{"compound": "NiPdRu₂Ge₄", "space_group": "Pm, no. 6", "method": "PET-OMat-S (machine-learned potential)", "unit cell volume (8 atoms) [Å³]": 120.8}
{"compound": "AlGaIn₂N₄", "space_group": "Cm, no. 8", "method": "GFN1-xTB (tight binding)", "conventional cell volume [Å³]": 236.7, "number of formula units Z": 2, "volume per atom [Å³]": 14.80}